First-principles data

At the DFT (r2SCAN) level, SrZn2InAl (I4mm) shows a field gradient Vzz (Al) of 0.96 ×10²¹ V/m², a field gradient's asymmetry (Al) of 0.00, a quadrupole coupling size (Al) of 3.39 MHz and a highest NQR line (Al) of 1.02 MHz.
At the PBEsol+DMFT at 600 K level, tetragonal N3 Sc2 Ti1 (I4/mmm, No. 139) shows a magnetic ions' share of the states at the poorer edge of the gap by DMFT, taken as 0 if there is no gap or a wide band sets it of 0.00 %.
At the DFT (r2SCAN) level, cubic Co1 P1 Rh1 (F-43m, No. 216) shows a formation energy of -0.60 eV/atom.
At the DFT (r2SCAN) level, KSrRhNbO6 (Fdd2) shows a formation energy of -2.29 eV/atom.
According to DFT (r2SCAN), ZrCuGe (I4/mmm) (remark: metallic, and in good metals electrons carry most of the heat) has an electronic thermal conductivity by Wiedemann Franz at 300 K of 55 W/(m K), a bulk over shear modulus of 1.64, a longitudinal sound speed of 5.75 km/s, a transverse sound speed of 3.34 km/s, a mean sound speed of 3.70 km/s, a Debye temperature of 435 K and a minimum lattice thermal conductivity of 1.1 W/(m K).
At the HSE06 + SOC level, Hg2As3Br (C2/c) shows a undoped Seebeck coefficient (900 K) of -332 μV/K.
At the r²SCAN with HSE06 band edges level, samarium incorporated on the copper sublattice in tetragonal Cu3 Ga3 Se8 Si1 (P-4, No. 81) (Wyckoff 1a (0, 0, 0), at the chemical potential limit that most favors the defect) (remark: further charges may be stable) shows a formation energy with Fermi level at valence band top (charge +2) of 0.87 eV, a formation energy with Fermi level at valence band top (charge +1) of 2.48 eV and a formation energy with Fermi level at valence band top (charge 0) of 4.00 eV.
According to DFT (r2SCAN), orthorhombic C3 Si3 Sn2 (Cmm2, No. 35) has a lowest optical phonon at the zone centre (negative if imaginary) of -146.6 cm⁻¹.
According to HSE06 + SOC, hexagonal Ag1 Al2 Au1 O4 (P-6m2, No. 187) has a undoped Seebeck coefficient with scattering by density of states (900 K) of -608 μV/K.
According to DFT (r2SCAN), trigonal As1 Ba1 Li2 P1 Sr1 (P3m1, No. 156) has an electrons per atom (filled shells, Ba 5p) of 6.0, a band centre from the valence band top (filled shells, Ba 5p) of -13.13 eV, an electrons per atom (filled shells, As 4s) of 1.7, a band centre from the valence band top (filled shells, As 4s) of -9.27 eV, an electrons per atom (filled shells, As 4p) of 5.0 and a band centre from the valence band top (filled shells, As 4p) of -1.20 eV.
At the hybrid DFT (HSE06) level, cubic As1 Ba1 Hg1 K1 (F-43m, No. 216) shows a computed band gap of 1.11 eV.
At the DFT (r2SCAN) level, HoCuS2 (Pnma) shows a highest phonon frequency of 371 cm-1, a highest longitudinal phonon frequency at gamma of 371 cm-1, a mean phonon frequency of 176 cm-1, a Debye temperature of the mean phonon frequency of 338 K, a widest phonon gap of 43 cm-1 and a zero point energy of 32.8 meV/atom.